## Ag1 Au2 Cu2 (P4/mbm)
r²SCAN results
CIE 1976 lightness: 83
redness (a*): 3
CIE b*: 3
C* (CIELAB color): 4

## C$_4$H$_{12}$N$_6$NiS$_2$ (P2$_1$/c)
r2SCAN with spin–orbit coupling results
valence-band spin splitting: 0.00 meV
k-linear spin-splitting coefficient of the valence band: 0.00 eV Å
conduction-electron spin splitting: 0.00 meV
k-linear conduction-band spin-splitting coefficient: 0.00 eV Å

## Ba2 Mg15 Na2 (10$\bar{1}$1) (R$\bar{3}$m), another termination
r2SCAN+rVV10 results
specific surface energy: 0.73 J/m2

## Ba1 Fe2 O6 Sr1 (P4/mmm)
r2SCAN+U results
μ_0M_s: 0.78 T
Fermi-level spin polarization: 77 %